Simulation summary

- rhombohedral K2InSbI6 in R3: PET-OMAD-S (machine-learned potential) volume of the unit cell (hexagonal axes) 1322 Å³, number of formula units Z 3
- tetragonal Tc3P in I-42m: r2SCAN meta-GGA volume of the unit cell 433.6 Å³, number of formula units Z 8
- Ca4Zn in I4/mmm: DFT (PBEsol) volume of the unit cell (Z = 2) 334.7 Å³
- Nd3Ni13B2 in P6/mmm: HSEsol volume of the unit cell 229.7 Å³, number of formula units Z 1
- tetragonal FeCo: HISS volume of the unit cell 23.59 Å³, number of atoms in the cell 2
- tetragonal BiSeO in I4/mmm: PET-OMAD-S (machine-learned potential) volume of the unit cell 243.2 Å³, number of atoms in the cell 12, volume per atom 20.27 Å³
- B4 magnesium monosulfide: r2SCAN+rVV10 volume of the unit cell 90.00 Å³, number of formula units Z 2
- monoclinic InGa4AlAs6 in Cm: DFT (PBE) volume of the unit cell (Z = 2) 599.5 Å³
- orthorhombic In3GaPSb3 in Amm2: r2SCAN meta-GGA volume of the unit cell 499.8 Å³, number of formula units Z 2
- trigonal Mg8S7Se in P3m1: MACE-MPA-0 (machine-learned potential) volume of the unit cell 379.5 Å³, number of formula units Z 1, volume per atom 23.72 Å³
- trigonal BaMg2Sb2 in P-3m1: r2SCAN+rVV10 volume of the unit cell 160.7 Å³, number of atoms in the cell 5
- orthorhombic NaO3 (sodium ozonide) in Pmmn: r2SCAN+rVV10 volume of the unit cell (Z = 2) 104.3 Å³
- tetragonal Ba2Pt4SnSb3 in P-4m2: r2SCAN meta-GGA volume of the unit cell 242.4 Å³, number of formula units Z 1
- RuBe2Si in P4/mmm: DFT (PBEsol) volume of the unit cell (4 atoms) 42.36 Å³
- monoclinic Er2Fe2Si2C in C2/m: r2SCAN meta-GGA volume of the unit cell 212.5 Å³, number of formula units Z 2
- orthorhombic W2IrRu in Cmmm: PET-MAD-S 1.6 (machine-learned potential) volume of the unit cell 118.9 Å³, number of formula units Z 2
- NaZnAs in P4/nmm: DFT-LDA volume of the unit cell 114.3 Å³, number of formula units Z 2, volume per atom 19.05 Å³
- tetragonal Ga5PAs4 in I-4: GFN1-xTB (tight binding) volume of the unit cell (20 atoms) 473.8 Å³
- tetragonal Fe2CoNi in P4/mmm: r2SCAN meta-GGA volume of the unit cell (Z = 1) 45.80 Å³
- Ga5AlP2Sb4 in P3m1: r2SCAN50 volume of the unit cell (12 atoms) 302.7 Å³
- anatase (titanium(IV) oxide): vdW-DF volume of the unit cell 144.0 Å³, number of atoms in the cell 12
- orthorhombic CrSnF7 in Imma: r2SCAN meta-GGA volume of the unit cell (Z = 4) 538.9 Å³, volume per atom 14.97 Å³
- cubic CdCl2 (cadmium dichloride) in Fm-3m: PBE+D3(BJ) volume of the unit cell (Z = 4) 276.2 Å³
- Al2NAs in Pmn21: DFT-LDA volume of the unit cell 119.9 Å³, number of formula units Z 2
- rhombohedral CeInSe2 in R-3m: r2SCAN+rVV10 volume of the unit cell (hexagonal axes) 366.5 Å³, number of atoms in the cell 12
- monoclinic CsBa2YI8 in P2/m: r2SCAN+rVV10 volume of the unit cell (Z = 1) 611.2 Å³
- Mg2HgZn2Se5 in R3m: DFT (PBEsol) volume of the unit cell (hexagonal axes, 30 atoms) 752.4 Å³, volume per atom 25.08 Å³
- tetragonal V3Mo5 in P4/mmm: HSE06 hybrid DFT volume of the unit cell (8 atoms) 115.2 Å³, volume per atom 14.41 Å³
- orthorhombic Cs2MnAlTe4 in Fddd: r2SCAN+rVV10 volume of the unit cell (64 atoms) 2461 Å³
- fcc iridium in Fm-3m: rSCAN volume of the unit cell (4 atoms) 57.22 Å³, volume per atom 14.30 Å³
- zinc-blende SiGe in F-43m: DFT (PBE) volume of the unit cell 176.0 Å³, number of formula units Z 4
- hexagonal NbCoB in P-62m: r2SCAN meta-GGA volume of the unit cell (Z = 3) 98.91 Å³